Calculations on cubic Ta-Cr-Al compound TaCr2Al in Fm-3m, no. 225 with r2SCAN yield a magnetic moment of 3.99 μB per formula unit.
Calculations on tetragonal Fe-Co-Pt compound Fe6CoPt in P4/mmm, no. 123 with PBE yield a magnetic moment of 18.34 μB/formula unit.